Computed values

| formula | space group | system | method | conductivity effective mass of holes from the HSE06 band structure [m_0] |
|---|---|---|---|---|
| Ga₂ZnGeAs₄ | I4̄2m | carriers: both | a thermal average over PBEsol's bands (fitted to HSE06's, with spin-orbit coupling) | 0.388 |